{"formula": "C14 Laves phase DyMg₂", "sg": "P6₃/mmc", "xc": "r2SCAN", "mean Bader charge on dysprosium atoms [e]": 0.87}
{"formula": "Tl5U2Br12", "sg": "C2/m", "xc": "r2SCAN+U", "mean Bader charge on thallium atoms [e]": 0.70, "mean Bader charge on uranium atoms [e]": 2.15, "mean Bader charge on bromine atoms [e]": -0.65}
{"formula": "monoclinic Zn₂InGa₈", "sg": "Cm", "xc": "r2SCAN", "mean Bader charge on zinc atoms [e]": 0.02, "mean Bader charge on indium atoms [e]": 0.29, "mean Bader charge on gallium atoms [e]": -0.04}
{"formula": "monoclinic Hf₄GeSe₅", "sg": "C2/m", "xc": "r2SCAN", "mean Bader charge on hafnium atoms [e]": 1.88, "mean Bader charge on germanium atoms [e]": -1.86, "mean Bader charge on selenium atoms [e]": -1.13}